Within PBE+D3, wurtzite BP (P63mc) is found to have an energy relative to zinc blende of 12.44 meV/atom.
Within TPSS, wurtzite ZnSe (remark: doubtful: it includes the strain energy of another functional's geometry) is found to have an energy relative to zinc blende of 2.43 meV/atom.
Within DFT-PBE, wurtzite CdTe (P63mc) is found to have an energy relative to zinc blende of 4.01 meV/atom.
hexagonal BN (#194) was studied in DFT-PBEsol, where its energy relative to zinc blende equals 1702 meV/atom.